DFT results

With r2SCAN meta-GGA, we obtain for In₂Mg₂Ba (I4/mmm) a hull distance of 0.0 meV per atom, an atomisation energy per atom of 2.47 eV per atom, a density of states at the Fermi energy of 0.44 per eV per atom, a γ_bare of 5.15 mJ/(mol K²) and a mass density of 4.62 g/cm³.